r2SCAN predicts that AgBaF₆ (P-1) has a rate of change of the band gap with pressure of -10.3 meV/GPa, a calculated bandgap volume deformation potential α_V of 0.42 eV, a calculated slope of the minimum direct gap vs. ln(V/V_0) of 0.42 eV, a volume scaling exponent of the magnetic moment of -0.08 and a bulk modulus (K) of 41.0 GPa.
r²SCAN+rVV10 predicts that HgTlCl₃ (Pnma) has a rate of change of the band gap with pressure of -266 meV/GPa, a calculated bandgap volume deformation potential α_V of 5.09 eV, a calculated slope of the minimum direct gap vs. ln(V/V_0) of 5.05 eV and a bulk modulus (K) of 19.1 GPa.
r2SCAN gives WZnN₂ (P6₃/mmc) a rate of change of the band gap with pressure of 14.2 meV/GPa, a calculated bandgap volume deformation potential α_V of -4.08 eV, a calculated slope of the minimum direct gap vs. ln(V/V_0) of -4.20 eV and a bulk modulus (K) of 288 GPa.
r2SCAN gives CuSm₃GeS₇ (P6₃) (remark: 4f levels left out) a rate of change of the band gap with pressure of -22.1 meV/GPa, a calculated bandgap volume deformation potential α_V of 1.56 eV, a calculated slope of the minimum direct gap vs. ln(V/V_0) of 0.86 eV and a bulk modulus (K) of 70.3 GPa.
r2SCAN gives ScAlIrO6 (P-31c) a rate of change of the band gap with pressure of -4.9 meV/GPa, a calculated bandgap volume deformation potential α_V of 0.89 eV, a calculated slope of the minimum direct gap vs. ln(V/V_0) of 0.89 eV, a volume scaling exponent of the magnetic moment of 0.21 and a bulk modulus (K) of 182 GPa.
r²SCAN+rVV10 predicts that C₁₂H₁₂CdN₁₂ (P-1) has a rate of change of the band gap with pressure of -116 meV/GPa, a calculated bandgap volume deformation potential α_V of 1.24 eV, a calculated slope of the minimum direct gap vs. ln(V/V_0) of 0.95 eV and a bulk modulus (K) of 10.6 GPa.
r2SCAN predicts that monoclinic tridymite (SiO₂) (Cc) has a rate of change of the band gap with pressure of 122 meV/GPa, a calculated bandgap volume deformation potential α_V of -2.24 eV, a calculated slope of the minimum direct gap vs. ln(V/V_0) of -2.24 eV and a bulk modulus (K) of 18.3 GPa. In experiments on SiO2 (amorphous, fused silica), the bulk modulus is 36.6 GPa.
r2SCAN gives GaLi₅S₄ (P2₁/m) a rate of change of the band gap with pressure of -43.3 meV/GPa, a calculated bandgap volume deformation potential α_V of 1.53 eV, a calculated slope of the minimum direct gap vs. ln(V/V_0) of -0.69 eV and a bulk modulus (K) of 35.3 GPa.
r2SCAN predicts that In2Ga4O9 (P-3c1) has a rate of change of the band gap with pressure of 42.9 meV/GPa, a calculated bandgap volume deformation potential α_V of -8.99 eV, a calculated slope of the minimum direct gap vs. ln(V/V_0) of -9.05 eV and a bulk modulus (K) of 209 GPa.
r2SCAN predicts that TiBe₂Ca₃Si₂As₆O₂₀ (P-3c1) has a rate of change of the band gap with pressure of 4.1 meV/GPa, a calculated bandgap volume deformation potential α_V of -0.27 eV, a calculated slope of the minimum direct gap vs. ln(V/V_0) of -0.27 eV and a bulk modulus (K) of 65.7 GPa.
r2SCAN gives SnSr₂F₈ (C2/m) a rate of change of the band gap with pressure of 35.6 meV/GPa, a calculated bandgap volume deformation potential α_V of -2.14 eV, a calculated slope of the minimum direct gap vs. ln(V/V_0) of -2.14 eV and a bulk modulus (K) of 59.9 GPa.
r2SCAN gives In₂Pt₅S₆ (P2₁/c) a rate of change of the band gap with pressure of -48.4 meV/GPa, a calculated bandgap volume deformation potential α_V of 3.30 eV, a calculated slope of the minimum direct gap vs. ln(V/V_0) of 3.27 eV and a bulk modulus (K) of 68.3 GPa.
r2SCAN gives Nb₅YK₂O₁₅ (Cmmm) a rate of change of the band gap with pressure of 16.3 meV/GPa, a calculated bandgap volume deformation potential α_V of -2.87 eV, a calculated slope of the minimum direct gap vs. ln(V/V_0) of -1.93 eV and a bulk modulus (K) of 176 GPa.
r²SCAN+rVV10 predicts that C10H9NO6Zn (P-1) has a rate of change of the band gap with pressure of -135 meV/GPa, a calculated bandgap volume deformation potential α_V of 2.17 eV, a calculated slope of the minimum direct gap vs. ln(V/V_0) of 1.65 eV and a bulk modulus (K) of 16.1 GPa.
r²SCAN+rVV10 predicts that C₁₂H₁₀CoN₂O₆ (C2/c) has a rate of change of the band gap with pressure of -28.9 meV/GPa, a calculated bandgap volume deformation potential α_V of 0.64 eV, a calculated slope of the minimum direct gap vs. ln(V/V_0) of 0.66 eV, a volume scaling exponent of the magnetic moment of -0.02 and a bulk modulus (K) of 22.1 GPa.
r²SCAN+rVV10 predicts that C₁₁H₁₂AgBrN₂ (P-1) has a rate of change of the band gap with pressure of -148 meV/GPa, a calculated bandgap volume deformation potential α_V of 1.94 eV, a calculated slope of the minimum direct gap vs. ln(V/V_0) of 1.93 eV and a bulk modulus (K) of 13.1 GPa.
r²SCAN+rVV10 gives WK₃OS₃Cl (Pca2₁) a rate of change of the band gap with pressure of -2.8 meV/GPa, a calculated bandgap volume deformation potential α_V of 0.06 eV, a calculated slope of the minimum direct gap vs. ln(V/V_0) of 0.06 eV and a bulk modulus (K) of 22.4 GPa.
r2SCAN predicts that BaBPO₅ (P3₁21) has a rate of change of the band gap with pressure of 62.5 meV/GPa, a calculated bandgap volume deformation potential α_V of -5.50 eV, a calculated slope of the minimum direct gap vs. ln(V/V_0) of -5.50 eV and a bulk modulus (K) of 88.1 GPa.
r²SCAN+rVV10 gives SrAgSbTe3 (P21/m) a rate of change of the band gap with pressure of 56.9 meV/GPa, a calculated bandgap volume deformation potential α_V of -2.01 eV, a calculated slope of the minimum direct gap vs. ln(V/V_0) of -2.74 eV and a bulk modulus (K) of 35.4 GPa.
r²SCAN+U+rVV10 gives CsCrCl3 (C2/c) a rate of change of the band gap with pressure of -64.6 meV/GPa, a calculated bandgap volume deformation potential α_V of 1.25 eV, a calculated slope of the minimum direct gap vs. ln(V/V_0) of 1.11 eV, a volume scaling exponent of the magnetic moment of 0.09 and a bulk modulus (K) of 19.4 GPa.
r2SCAN predicts that NaMnC₃N₃ (R-3) has a rate of change of the band gap with pressure of -78.2 meV/GPa, a calculated bandgap volume deformation potential α_V of 2.69 eV, a calculated slope of the minimum direct gap vs. ln(V/V_0) of 1.73 eV, a volume scaling exponent of the magnetic moment of 0.20 and a bulk modulus (K) of 34.3 GPa.
r2SCAN gives double perovskite WMgLaNaO₆ (C2/m) a rate of change of the band gap with pressure of 12.3 meV/GPa, a calculated bandgap volume deformation potential α_V of -1.69 eV, a calculated slope of the minimum direct gap vs. ln(V/V_0) of -1.16 eV and a bulk modulus (K) of 137 GPa.
r2SCAN predicts that Ta₃LaO₉ (P2₁/m) has a rate of change of the band gap with pressure of 37.2 meV/GPa, a calculated bandgap volume deformation potential α_V of -5.11 eV, a calculated slope of the minimum direct gap vs. ln(V/V_0) of -4.96 eV and a bulk modulus (K) of 137 GPa.
r2SCAN predicts that AlMnSi (I4mm) has a rate of change of the band gap with pressure of 3.1 meV/GPa, a calculated bandgap volume deformation potential α_V of -0.58 eV, a calculated slope of the minimum direct gap vs. ln(V/V_0) of -1.37 eV and a bulk modulus (K) of 188 GPa.
r²SCAN+rVV10 predicts that β-Pb₃P₂O₈ (R-3m) has a rate of change of the band gap with pressure of 38.5 meV/GPa, a calculated bandgap volume deformation potential α_V of -3.25 eV, a calculated slope of the minimum direct gap vs. ln(V/V_0) of -3.57 eV and a bulk modulus (K) of 84.2 GPa. Experimentally, it has a bulk modulus of 43.93 GPa (trigonal high-pressure phase, 298 K, fit to data at 1.8-6 GPa, extrapolated to zero pressure, compression).
r2SCAN gives WAgSr₂O₆ (C2/m) a rate of change of the band gap with pressure of 8.4 meV/GPa, a calculated bandgap volume deformation potential α_V of -0.86 eV, a calculated slope of the minimum direct gap vs. ln(V/V_0) of -0.26 eV, a volume scaling exponent of the magnetic moment of 0.56 and a bulk modulus (K) of 102 GPa.
r2SCAN gives GaPdLiO₄ (Imma) a rate of change of the band gap with pressure of 7.7 meV/GPa, a calculated bandgap volume deformation potential α_V of -1.03 eV, a calculated slope of the minimum direct gap vs. ln(V/V_0) of -0.47 eV and a bulk modulus (K) of 133 GPa.
r2SCAN predicts that AgMnO4 (P21/c) has a rate of change of the band gap with pressure of -103 meV/GPa, a calculated bandgap volume deformation potential α_V of 3.41 eV, a calculated slope of the minimum direct gap vs. ln(V/V_0) of 3.40 eV and a bulk modulus (K) of 33.1 GPa.
r2SCAN predicts that ZnNa₂SiO₄ (Pna2₁) has a rate of change of the band gap with pressure of 48.1 meV/GPa, a calculated bandgap volume deformation potential α_V of -3.66 eV, a calculated slope of the minimum direct gap vs. ln(V/V_0) of -3.72 eV and a bulk modulus (K) of 76.2 GPa.
r²SCAN+rVV10 predicts that TiZr₃S₈ (R-3m) has a rate of change of the band gap with pressure of -156 meV/GPa, a calculated bandgap volume deformation potential α_V of 4.40 eV and a bulk modulus (K) of 28.1 GPa.
r²SCAN+rVV10 gives Mg₃GeTe₄ (I-42m) a rate of change of the band gap with pressure of -82.5 meV/GPa, a calculated bandgap volume deformation potential α_V of 3.04 eV, a calculated slope of the minimum direct gap vs. ln(V/V_0) of 1.93 eV and a bulk modulus (K) of 36.9 GPa.
r²SCAN+rVV10 predicts that C₁₂H₆O₂Br₄ (C2) has a rate of change of the band gap with pressure of -142 meV/GPa, a calculated bandgap volume deformation potential α_V of 1.96 eV, a calculated slope of the minimum direct gap vs. ln(V/V_0) of 0.92 eV and a bulk modulus (K) of 13.8 GPa.